1. cubic MgHg$_3$Te$_4$ [P$\bar{4}$3m, no. 215]: r2SCAN+rVV10 unit-cell volume 275.1 Å³, number of formula units Z 1
2. La2O2Se [P-3m1]: PET-OMat-S (machine-learned potential) unit-cell volume (5 atoms) 104.6 Å³